Computed values

With HSE06, we obtain for TiNi6Ge (space group P4/mmm) a cell volume V of 89.22 Å³ and a number of atoms in the cell of 8.
With HSE06, we obtain for LaSbO3 (space group Pnma) a cell volume V (20 atoms) of 312.8 Å³ and a volume per atom of 15.64 Å³.
Calculations on PbCaSeS (space group P4mm) with SevenNet-0 (machine-learned potential) yield a cell volume V (Z = 2) of 215.3 Å³ and a volume per atom of 26.91 Å³.
Calculations on AlTl3 (space group P4/mmm) with PBE yield a cell volume V of 112.4 Å³, a number of atoms in the cell of 4 and a volume per atom of 28.10 Å³.
With PBEsol, we obtain for CsCu4Se3 (space group P4/mmm) a cell volume V (8 atoms) of 162.0 Å³.
With r2SCAN, we obtain for Al3Hf4Y2C3 (space group C2/c) a cell volume V of 844.8 Å³ and a number of formula units Z of 4.
With HSE06, we obtain for RhRb3CsO4 (space group Cm) a cell volume V of 406.9 Å³, a number of atoms in the cell of 18 and a volume per atom of 22.61 Å³.
Calculations on rock-salt HfN (space group Fm-3m) with PET-OMat-S (machine-learned potential) yield a cell volume V (Z = 4) of 93.20 Å³.
Calculations on In4Ba6O10TeSe (space group I4/mmm) with r2SCAN yield a cell volume V (44 atoms) of 855.2 Å³.
Calculations on C6H8As2O4S (space group P21/m) with r2SCAN+D3(BJ) yield a cell volume V (Z = 2) of 570.2 Å³.
With SevenNet-l3i5 (machine-learned potential), we obtain for sodium lanthanum titanate (NaLaTi2O6) (space group P4/mmm) a cell volume V of 119.6 Å³, a number of formula units Z of 1 and a volume per atom of 11.96 Å³.
Calculations on HgCu2SiTe4 (space group Pmn21) with PET-MAD-S 1.6+D3(BJ) (machine-learned potential) yield a cell volume V (16 atoms) of 441.9 Å³.
With PET-MAD-S 1.6+D3(BJ) (machine-learned potential), we obtain for 8H-carborundum (space group P63mc) a cell volume V of 163.8 Å³ and a number of atoms in the cell of 16.
Calculations on Ti6Co2NiPd3 (space group Cmmm) with SevenNet-l3i5 (machine-learned potential) yield a cell volume V of 351.4 Å³ and a number of formula units Z of 2.
With r2SCAN+SOC, we obtain for V5Cu (space group Cmmm) a cell volume V of 156.0 Å³ and a number of formula units Z of 2.
Calculations on Tl2MgSiTe4 (space group I-42m) with HSE06 yield a cell volume V of 516.8 Å³ and a number of formula units Z of 2.
Calculations on Al2Ta3C5 (space group C2/m) with r2SCAN yield a cell volume V of 211.9 Å³ and a number of atoms in the cell of 20.
With WC, we obtain for ScZn3C2 (space group P6/mmm) a cell volume V (6 atoms) of 72.52 Å³.
Calculations on zircon (ZrSiO4) with vdW-DF-cx yield a cell volume V (Z = 4) of 264.3 Å³.
Calculations on NbZrMnK5O5F6 (space group P-421m) with r2SCAN+U+rVV10 yield a cell volume V of 579.1 Å³ and a number of formula units Z of 2.
Calculations on CuNa2Cl4 (space group C2/m) with r2SCAN+U yield a cell volume V (14 atoms) of 332.5 Å³.
With MACE-MPA-0 (machine-learned potential), we obtain for Zr2VC2N (space group I4/mmm) a cell volume V (12 atoms) of 143.8 Å³.
With r2SCAN+rVV10, we obtain for Hg3PCl3 (space group P-3m1) a cell volume V (14 atoms) of 366.8 Å³ and a volume per atom of 26.20 Å³.
With HSE06, we obtain for CuGaGe2Te6 (space group C222) a cell volume V (20 atoms) of 620.4 Å³ and a volume per atom of 31.02 Å³.
With PBE, we obtain for Ti2Ni2N3F3 (space group R3) a cell volume V (hexagonal axes, 30 atoms) of 344.5 Å³.
Calculations on Ga7NP3As3 (space group R3m) with r2SCAN yield a cell volume V (hexagonal axes, 42 atoms) of 840.8 Å³.
Calculations on Nb2K4O7 (space group C2/m) with r2SCAN0 yield a cell volume V of 501.5 Å³ and a number of atoms in the cell of 26.
Calculations on AgNaRbF6 (space group C2) with r2SCAN yield a cell volume V (Z = 2) of 334.6 Å³.
Calculations on Na5H4Cl (space group Immm) with HSE06 yield a cell volume V of 324.3 Å³, a number of atoms in the cell of 20 and a volume per atom of 16.21 Å³.
With r2SCAN, we obtain for TiAgF6 (space group C2) a cell volume V of 455.7 Å³ and a number of formula units Z of 4.
Calculations on PtTe6 (space group R-3) with r2SCAN+rVV10 yield a cell volume V (hexagonal axes) of 590.9 Å³ and a number of atoms in the cell of 21.
With r2SCAN, we obtain for Sc2Sr3Si3O12 (space group Ia-3d) a cell volume V (Z = 8) of 1976 Å³.